{"compound": "Ba2CdReO6", "space_group": "Fm-3m", "method": "PBEsol+SOC", "net magnetic moment [μB/formula unit]": 0.88}
{"compound": "CsCuS", "space_group": "Pnma", "method": "GGA-PBE", "net magnetic moment [μB/formula unit]": 0.00}
{"compound": "orthorhombic manganese aluminum boride MnAlB", "space_group": "#63", "method": "r²SCAN", "net magnetic moment [μB/formula unit]": 0.00}
{"compound": "monoclinic nickel oxide Ni5O8", "space_group": "#12", "method": "HSE12s", "remark": "not the ground state", "net magnetic moment [μB/formula unit]": 4.00}
{"compound": "orthorhombic cesium manganese iron antimonide Cs2Mn3FeSb4", "space_group": "#67", "method": "r²SCAN", "net magnetic moment [μB/formula unit]": 0.00}
{"compound": "cubic HfPt5 intermetallic", "space_group": "#216", "method": "r²SCAN", "net magnetic moment [μB/formula unit]": 0.00}
{"compound": "trigonal sodium uranium arsenide Na2UAs2", "space_group": "#164", "method": "r²SCAN", "remark": "the magnetic order is undecided", "net magnetic moment [μB/formula unit]": 0.00}
{"compound": "cubic NbCr4Sn intermetallic", "space_group": "#216", "method": "r²SCAN", "net magnetic moment [μB/formula unit]": 0.00}